SrLu2Ga2OS6 (P312, #149) / an estimate of Ce³⁺'s light (r2SCAN+U ΔSCF and a learned potential's force constants, scaled to measurement) (remark: in a strongly distorted host) / estimated Ce³⁺ 5d→4f emission energy 2.00 eV